Computed values

When PdCu (R$\bar{3}$m) is calculated with r²SCAN, the resistivity times mean free path along worst axis is 12.6 ×10⁻¹⁶ Ω m².